Simulation summary

| Crystal | Symmetry | Functional | Result |
|---|---|---|---|
| monoclinic TlIn₅Br₆ | No. 12 | r²SCAN+rVV10 | electrons per atom (filled shells, Tl 6s) 2.0; band centre from the valence band top (filled shells, Tl 6s) -4.87 eV; electrons per atom (filled shells, Tl 6p) 0.8; electrons per atom (filled shells, In 5s) 1.9; band centre from the valence band top (filled shells, In 5s) -3.12 eV; electrons per atom (filled shells, In 5p) 0.8 |
| BiTeO4 | Cc | DFT-r2SCAN | electrons per atom (filled shells, Bi 6s) 1.8; band centre from the valence band top (filled shells, Bi 6s) -7.83 eV; electrons per atom (filled shells, Bi 6p) 1.3; band centre from the valence band top (filled shells, Bi 6p) -3.72 eV; electrons per atom (filled shells, Te 5s) 1.1; band centre from the valence band top (filled shells, Te 5s) -8.97 eV |
| Ca2Ni4GaSn3 | P-4m2 | DFT-r2SCAN | electrons per atom (filled shells, Sn 5s) 1.5; band centre from the Fermi level (filled shells, Sn 5s) -7.76 eV; electrons per atom (filled shells, Sn 5p) 3.2; band centre from the Fermi level (filled shells, Sn 5p) -2.92 eV |
| monoclinic LiGeVO₅ | No. 11 | DFT-r2SCAN | electrons per atom (filled shells, Ge 4s) 0.5; band centre from the valence band top (filled shells, Ge 4s) -7.23 eV; electrons per atom (filled shells, Ge 4p) 0.9; band centre from the valence band top (filled shells, Ge 4p) -4.24 eV; electrons per atom (filled shells, V 3d) 2.9; band centre from the valence band top (filled shells, V 3d) -3.73 eV |
| monoclinic Pb₃Ge₅Br₁₆ | No. 8 | r²SCAN+rVV10 | electrons per atom (filled shells, Br 4p) 5.3; band centre from the valence band top (filled shells, Br 4p) -2.14 eV |
| tetragonal YVSn | No. 129 | DFT-r2SCAN | electrons per atom (filled shells, Sn 5p) 3.3; band centre from the Fermi level (filled shells, Sn 5p) -2.28 eV |
| tetragonal Ba₂Pt₄AgGa₃ | No. 115 | DFT-r2SCAN | electrons per atom (filled shells, Ga 4s) 1.4; band centre from the Fermi level (filled shells, Ga 4s) -6.55 eV; electrons per atom (filled shells, Ga 4p) 2.3; band centre from the Fermi level (filled shells, Ga 4p) -3.30 eV |
| triclinic InPS₄ | No. 2 | r²SCAN+rVV10 | electrons per atom (filled shells, In 5s) 0.9; band centre from the valence band top (filled shells, In 5s) -5.79 eV; electrons per atom (filled shells, In 5p) 1.5; electrons per atom (filled shells, P 3p) 2.8; electrons per atom (filled shells, S 3p) 4.5; band centre from the valence band top (filled shells, S 3p) -2.35 eV |
| monoclinic C₁₆H₁₄Ag₄I₅N | No. 7 | r²SCAN+rVV10 | electrons per atom (filled shells, H 1s) 0.7; band centre from the valence band top (filled shells, H 1s) -6.48 eV; electrons per atom (filled shells, I 5p) 5.5; band centre from the valence band top (filled shells, I 5p) -1.91 eV |
| orthorhombic La₂Pd₈P | No. 38 | DFT-r2SCAN | electrons per atom (filled shells, P 3p) 3.5; band centre from the Fermi level (filled shells, P 3p) -4.71 eV |
| rhombohedral Sc₂MgHfRh₄ | No. 166 | DFT-r2SCAN | electrons per atom (filled shells, Sc 3d) 1.8; band centre from the Fermi level (filled shells, Sc 3d) -2.78 eV; electrons per atom (filled shells, Hf 5d) 2.8; band centre from the Fermi level (filled shells, Hf 5d) -3.29 eV; electrons per atom (filled shells, Rh 4d) 8.5; band centre from the Fermi level (filled shells, Rh 4d) -3.00 eV |
| monoclinic C₁₁H₉N₃O₂ | No. 4 | r²SCAN+rVV10 | electrons per atom (filled shells, C 2p) 2.6; band centre from the valence band top (filled shells, C 2p) -5.17 eV; electrons per atom (filled shells, H 1s) 0.6; band centre from the valence band top (filled shells, H 1s) -6.62 eV; electrons per atom (filled shells, O 2p) 4.6; band centre from the valence band top (filled shells, O 2p) -3.66 eV |
| cubic Cd₃ZnO₄ | No. 215 | DFT-r2SCAN | electrons per atom (filled shells, Cd 4d) 9.9; band centre from the valence band top (filled shells, Cd 4d) -6.68 eV; electrons per atom (filled shells, Zn 3d) 9.9; band centre from the valence band top (filled shells, Zn 3d) -4.33 eV; electrons per atom (filled shells, O 2p) 5.3; band centre from the valence band top (filled shells, O 2p) -2.20 eV |
| L10 PdZn | P4/mmm | DFT-r2SCAN | electrons per atom (filled shells, Pd 4d) 9.6; band centre from the Fermi level (filled shells, Pd 4d) -3.38 eV; electrons per atom (filled shells, Zn 3d) 10; band centre from the Fermi level (filled shells, Zn 3d) -7.53 eV |
| tetragonal FePd₁₄Al | No. 123 | DFT-r2SCAN | electrons per atom (filled shells, Fe 3d) 6.3; band centre from the Fermi level (filled shells, Fe 3d) -4.11 eV; electrons per atom (filled shells, Pd 4d) 9.3; band centre from the Fermi level (filled shells, Pd 4d) -2.68 eV; electrons per atom (filled shells, Al 3p) 2.0; band centre from the Fermi level (filled shells, Al 3p) -4.00 eV |
| tetragonal Ba₂SmCu₃O₆ | No. 123 | r²SCAN+U | electrons per atom (filled shells, O 2p) 5.2; band centre from the valence band top (filled shells, O 2p) -2.62 eV |
| orthorhombic silica | No. 46 | DFT-r2SCAN | electrons per atom (filled shells, Si 3p) 0.9; band centre from the valence band top (filled shells, Si 3p) -4.55 eV; electrons per atom (filled shells, O 2p) 5.2; band centre from the valence band top (filled shells, O 2p) -2.69 eV |
| orthorhombic K₂HfSeS₂ | No. 63 | r²SCAN+rVV10 | electrons per atom (filled shells, K 3p) 6.0; band centre from the valence band top (filled shells, K 3p) -13.49 eV; electrons per atom (filled shells, Hf 5d) 2.7; electrons per atom (filled shells, Se 4p) 4.9; band centre from the valence band top (filled shells, Se 4p) -1.28 eV; electrons per atom (filled shells, S 3p) 4.9 |
| kravtsovite (PdAg₂S) | - | DFT-r2SCAN | electrons per atom (filled shells, Pd 4d) 9.3; band centre from the Fermi level (filled shells, Pd 4d) -2.97 eV; electrons per atom (filled shells, Ag 4d) 9.9; band centre from the Fermi level (filled shells, Ag 4d) -4.58 eV; electrons per atom (filled shells, S 3p) 4.7; band centre from the Fermi level (filled shells, S 3p) -4.75 eV |
| monoclinic KUVO₆ | No. 14 | DFT-r2SCAN | electrons per atom (filled shells, V 3d) 2.9; band centre from the valence band top (filled shells, V 3d) -3.34 eV; electrons per atom (filled shells, O 2p) 4.6; band centre from the valence band top (filled shells, O 2p) -2.27 eV |
| ZrTaMn2 | P4/mmm | DFT-r2SCAN | electrons per atom (filled shells, Zr 4d) 3.2; band centre from the Fermi level (filled shells, Zr 4d) -2.01 eV; electrons per atom (filled shells, Ta 5d) 4.0; band centre from the Fermi level (filled shells, Ta 5d) -2.44 eV; electrons per atom (filled shells, Mn 3d) 6.0; band centre from the Fermi level (filled shells, Mn 3d) -1.44 eV |
| cubic NaAc₄Co₃O₁₂ | No. 204 | r²SCAN+U | electrons per atom (filled shells, Co 3d) 6.9; band centre from the Fermi level (filled shells, Co 3d) -3.44 eV; electrons per atom (filled shells, Ac 6d) 1.0; band centre from the Fermi level (filled shells, Ac 6d) -2.73 eV; electrons per atom (filled shells, Ac 5f) 0.4; band centre from the Fermi level (filled shells, Ac 5f) -2.41 eV |
| monoclinic BaAgAuF₆ | No. 5 | DFT-r2SCAN | electrons per atom (filled shells, F 2p) 5.7; band centre from the valence band top (filled shells, F 2p) -4.16 eV |
| TbPd2Ge2 | I4/mmm | DFT-r2SCAN | electrons per atom (filled shells, Ge 4p) 2.9; band centre from the Fermi level (filled shells, Ge 4p) -3.53 eV |